We ran r2SCAN + spin-orbit coupling on Al3 Co1 Y2 (P63/mmc) and found that its orbital moments (spins along c, Co) is 0.073 μB and its orbital moments (spins along a, Co) is 0.064 μB.